CS14 (space group R-3m), P = 2 GPa by HSE06+BSE -> lowest direct exciton binding energy 1.008 eV, lowest bright exciton energy 2.714 eV
HfPdZn11 (space group C2/m) by r²SCAN -> magnitude of the Pd quadrupole coupling constant 26.5 MHz, highest NQR transition frequency for Pd 7.86 MHz
La2Mg16Rh (space group R3m) by r²SCAN -> mean atoms-in-molecules (AIM) basin volume for La 30.0 Å³, mean atoms-in-molecules (AIM) basin volume for Mg 14.3 Å³, mean atoms-in-molecules (AIM) basin volume for Rh 47.0 Å³
Zr2Ni3Al5 (space group Cmc21) by r²SCAN -> Zr 4d projected DOS at the Fermi level (states/eV per Zr atom) 0.76, Ni 3d projected DOS at the Fermi level (states/eV per Ni atom) 0.30, Al 3p projected DOS at the Fermi level (states/eV per Al atom) 0.23
Ir2B3 (space group P63/mmc), (0001) surface, ending in Ir over B and, on the other side, ending in B over Ir by r²SCAN -> average surface formation energy 2.63 J/m^2, half the trace of the mean surface stress tensor (tensile positive) -3.0 N/m
ThO2 (space group Fm-3m) by r²SCAN -> bulk modulus 200 GPa [measured: bulk modulus 196 GPa (fluorite, 298 K)]
CsRbAgCl4 (space group Cmcm) by r2SCAN+rVV10 -> free-carrier plasma energy without interband screening 1.79 eV, smallest eigenvalue of the unscreened plasma frequency tensor 0.28 eV, lowest plasmon frequency 1.61 eV, optical transparency window width ΔE above the plasmon 0.16 eV, percentage of solar radiation absorbed by an opaque slab 71 %, luminous transmittance of a 10 nm thick film 92 %
MgCdSn2P4 (space group I-4) by r2SCAN+rVV10 -> hole effective mass in the ab plane 0.56 m₀, hole effective mass along the c axis 0.52 m₀